Simulation summary

When Rb₂TiTeO₆ in Fm-3m, No. 225 is calculated with r²SCAN, the cell volume V (Z = 4) is 500.0 Å³.
When KLuS2 in P-3m1 is calculated with r²SCAN+D3(BJ), the cell volume V is 98.18 Å³ and the number of atoms in the cell is 4.
When Rb2Ag3Au2 in R-3m is calculated with r²SCAN, the cell volume V (hexagonal axes, 21 atoms) is 602.7 Å³.
We ran PBEsol on ordered Ta₁.₅Nb₁.₅VN₄ in P3m1, No. 156 and found that its cell volume V is 162.2 Å³ and its number of atoms in the cell is 16.